DFT results

According to Boltzmann equation in r2SCAN+U, Na3Mn2SbO6 [C2/m, monoclinic] has a relative contribution of phonon coherences to the lattice thermal conductivity at room temperature (BTE, r2SCAN+U) of 6.06 % and a mean relative phonon linewidth at room temperature (BTE, r2SCAN+U) of 2.48 %.

According to Boltzmann equation in r2SCAN+U, YCrO3 [Pnma, orthorhombic] has a relative contribution of phonon coherences to the lattice thermal conductivity at room temperature (BTE, r2SCAN+U) of 3.93 % and an average frequency-normalised phonon broadening at room temperature at the r2SCAN+U level of 1.4 %.